We ran hybrid DFT (HSE06) on a defect pair of magnesium substituting for silicon and interstitial oxygen in β-silicon nitride (remark: Mg_Si–O_i(0) can rearrange into a lower defect; Mg_Si–O_i can rearrange into a lower defect; another spin is within 0.1 eV) and found that its spin magnetic moment in the 0 charge state is 0 μ_B.
When a defect pair of strontium substituting for zirconium and strontium substituting for zirconium in monoclinic zirconia is calculated with hybrid DFT (HSE06) (remark: the host may rearrange around Sr_Zr–Sr_Zr(0)), the spin magnetic moment in the 0 charge state is 0 μ_B.